Calculated properties

[LAK] ordered SrSe0.75S0.25 (#221): cell volume V = 245.8 Å³, number of atoms in the cell = 8, volume per atom = 30.73 Å³
[MACE-MPA-0 (machine-learned potential)] calcium hafnium oxide (CaHfO2) (#160): cell volume V (hexagonal axes, Z = 3) = 201.5 Å³
[r2SCAN meta-GGA] PtSiSb (#198): cell volume V = 236.3 Å³, number of formula units Z = 4
[r2SCAN meta-GGA] trigonal dititanium carbide (#166): cell volume V (hexagonal axes) = 118.7 Å³, number of atoms in the cell = 9
[r²SCAN+SOC] ZnZr4In5 (P4/mmm): cell volume V = 213.9 Å³, number of formula units Z = 1
[SevenNet-0 (machine-learned potential)] barium strontium hafnium oxide (Ba2SrHf3O9) (#123): cell volume V = 219.3 Å³, number of formula units Z = 1
[r2SCAN meta-GGA] In4Al2P3As3 (Cm): cell volume V = 604.7 Å³, number of atoms in the cell = 24
[r2SCAN meta-GGA] Ca2MgIn8 (P4/mmm): cell volume V = 287.3 Å³, number of atoms in the cell = 11
[HSE06+D3] C28H24N2O4S4 (#2): cell volume V = 642.2 Å³, number of formula units Z = 1, volume per atom = 10.36 Å³
[DFT-LDA] intermetallic TaNbBi2 (#44): cell volume V = 177.7 Å³, number of formula units Z = 2
[DFT (PBE)] ordered Si0.5Ge1.5N2O (#1): cell volume V (10 atoms) = 137.1 Å³, volume per atom = 13.71 Å³
[DFT-LDA] indium sulphide (In2S3) (#44): cell volume V = 244.2 Å³, number of atoms in the cell = 10, volume per atom = 24.42 Å³
[MACE-MPA-0 (machine-learned potential)] intermetallic YZn5 (#191): cell volume V (6 atoms) = 101.9 Å³
[r2SCAN meta-GGA] Li3Sc3GeSe8 (#166): cell volume V (hexagonal axes, Z = 3) = 976.5 Å³
[DFT (PBEsol)] indium gallium aluminum phosphide (In2Ga2AlP5) (#21) (remark: doubtful: it relaxed to a cell whose proportions differ from the given one's by over 8%): cell volume V = 887.1 Å³, number of formula units Z = 4
[DFT (PBEsol)] Ni3AuSn2Sb (Cm): cell volume V (14 atoms) = 237.8 Å³